Simulation summary

When Sn2GeSi in Fmm2 is calculated with PET-OMat-S (machine-learned potential), the unit cell volume is 372.9 Å³ and the number of atoms in the cell is 16.
We ran r2SCAN+SOC on orthorhombic NaKS in Pnma, orthorhombic and found that its conventional cell volume (Z = 4) is 412.1 Å³.
When Zr2SSeTe2 in P3m1 is calculated with r2SCAN+D3(BJ), the conventional cell volume is 328.3 Å³ and the number of formula units Z is 2.
We ran rVV10 on NbSi3C2Ge2 in P3m1 and found that its cell volume V (Z = 1) is 125.2 Å³.